First-principles data

1. HgTh2N2 (I4/mmm): DFT-PBE unit cell volume (10 atoms) 219.3 Å³
2. TiCo2Be (Fm-3m): DFT (LDA) unit cell volume 163.5 Å³, number of formula units Z 4
3. α-quartz SiO2: DFT-PBEsol unit cell volume 116.1 Å³, number of atoms in the cell 9, volume per atom 12.90 Å³
4. Mg2Ge4S3Se3 (Cm): DFT-PBEsol unit cell volume 482.5 Å³, number of atoms in the cell 24, volume per atom 20.11 Å³
5. Sc2NiGa (P4/mmm): DFT (LDA) unit cell volume 64.51 Å³, number of formula units Z 1, volume per atom 16.13 Å³
6. TiRuCN (R-3m): DFT-PBEsol unit cell volume (hexagonal axes, 24 atoms) 232.1 Å³
7. Y2CuPt (Fm-3m): DFT-HSE06 unit cell volume (Z = 4) 337.4 Å³, volume per atom 21.09 Å³
8. Be3ZnO4 (Amm2): DFT-PBE unit cell volume 138.3 Å³, number of atoms in the cell 16
9. Ce2ZrO6 (Immm): MACE-MPA-0 (machine-learned potential) unit cell volume (18 atoms) 231.2 Å³, volume per atom 12.84 Å³
10. SrCaPb (P-62m): DFT-r2SCAN unit cell volume (Z = 3) 322.9 Å³
11. CoB (Pnma): DFT-HSE06 unit cell volume 59.36 Å³, number of atoms in the cell 8
12. HfS2 (I41/amd): SevenNet-l3i5 (machine-learned potential) unit cell volume 287.5 Å³, number of formula units Z 4